DFT results

When La2VWN4 (space group Pmma) ((2,2) superlattice) is calculated with PET-OMat-S (machine-learned potential), the GH is 118.7 GPa, the Hill-averaged Young's modulus is 288.1 GPa, the ν (Hill average) is 0.214, the polycrystalline P-wave velocity is 6.242 km s⁻¹, the polycrystalline shear wave velocity is 3.767 km s⁻¹ and the Debye temperature derived from elastic moduli is 513.1 K.